Computed values

Q: What does HSE06 give for InB<sub>3</sub>AsSb<sub>3</sub> [Amm2] (remark: doubtful)?
A: The k (589 nm) is 0.270.